Calculated properties

## Li2MnCrF6 (P1)
r2SCAN+U results
net spin moment: 0.10 μ_B/atom

## cubic CoFe3N4 (P-43m, No. 215)
DFT (r2SCAN) results
volume per atom: 10.6 Å³/atom

## alpha-tetrathiafulvalene (C6H4S4), +1.5% (001) biaxial strain, out-of-plane dimension fixed
rVV10 results
remark: doubtful
CBM effective mass: 1.58 m_0

## orthorhombic Ag3NbTe2Se2 (Cmm2, No. 35), T/K = 300
r2SCAN+rVV10 results
lattice thermal conductivity along the a axis within a single 100 nm grain: 1.1 W m⁻¹ K⁻¹
grain-interior phonon thermal conductivity parallel to b at 100 nm grain size: 1.2 W m⁻¹ K⁻¹
intragranular κ_lat along the c axis (grain size 100 nm): 1.2 W m⁻¹ K⁻¹